Calculated properties

| Formula | Space group | Functional | Result |
|---|---|---|---|
| Mg₆IrBi₂ | P-62m | r²SCAN | interband ε_2 at 3 eV 12; interband ε_2 at 5 eV 6.5 |
| Sc₃IrPd₂Sn₃ | P-62m | r²SCAN | interband ε_2 at 3 eV 16; interband ε_2 at 5 eV 9.1 |
| NiPd2Pt2 | R-3m | r²SCAN | interband ε_2 at 3 eV 11; interband ε_2 at 5 eV 5.0 |
| NiGaSb | F-43m | r²SCAN | interband ε_2 at 0.5 eV 18; interband ε_2 at 0.75 eV 15; interband ε_2 at 1 eV 15; interband ε_2 at 1.25 eV 16; interband ε_2 at 1.5 eV 16; interband ε_2 at 2 eV 33 |